Compound	Space group	Case	Functional	Remark	Result	measured
CaMgS2	P4/mmm	(001) plane strained biaxially by +1.2%	HSE06	-	perpendicular strain ε_⊥ along the (001) normal -0.526 %	-
TmLuCu2O2Se2	P4mm	-	r²SCAN	-	average volume per atom 15.8 Å³ per atom	-
amorphous silicon boron oxynitride (B/(Si+B) = 0.22, N/(N+O) = 0.7)	-	-	r2SCAN+rVV10	a learned potential made the glass	mean Z*_B 2.13 e; mean Z*_N -2.27 e; mean Z*_O -1.94 e; mean Z*_Si 3.30 e	-
Ba2ZrSnO6	Fm-3m	Bi incorporated on the Sn sublattice, site fraction 1/4	SOGGA	doubtful	M_tot per cell 0.405 μ_B; max. atomic spin moment m_s 0.097 μ_B	-
Sr2RhO5	Pnma	-	r²SCAN	-	energy offset ΔE to the next same-spin valence band 0.00 eV	-
C4H10CuN12	P21/c	-	r2SCAN+rVV10 shifted to the HSE06 gap	-	RI at 589 nm (21° from the c axis) 1.61; b-axis refractive index at 589 nm 1.85; principal refractive index at 589 nm (22° from a) 1.86	-
BaZn(BO3)F	P-6	Ho incorporated on the Ba sublattice, optimal growth conditions for forming the defect	r2SCAN with HSE06 band edges	-	defect formation energy at mid-gap 0.98 eV	-
Ca2Co	I4/mmm	-	r²SCAN	-	average net Bader charge per Ca atom 1.06 e; average net Bader charge per Co atom -2.12 e	-
Ti3SiN2	P63/mmc	-	r²SCAN	-	width of the energy window where the principal components of Re ε differ in sign 0.00 eV; chroma C* 9; L* 83.1; redness (a*) 1; b* 8; minimum plasma energy over polarizations 3.03 eV	-
Ni2CuIn	I4/mmm	-	r²SCAN	-	E_form -0.06 eV per atom	-
TiO2-II(001)	-	O-terminated, with Ti beneath, from the bulk band edges	r²SCAN	-	surface electron affinity 4.40 eV	TiO2 (rutile, P42/mnm): surface electron affinity 3.9 eV (approximate)
BaLaPd2As2	P-3m1	-	r²SCAN	-	C11 147 GPa; C12 81.9 GPa; C13 39.5 GPa; C33 114 GPa; C44 30.5 GPa; C14 -0.4 GPa	-